First-principles data

Q: What does Meep, on r²SCAN give for ReMn2CuSi5 (Imm2, orthorhombic) (gap: own, wavelength: 365, period: 100, width: 30, height: 150)?
A: The wire grid polarizer contrast ratio at 365 nm is 48.9 dB and the transmission of the wire grid at 365 nm is 52 %.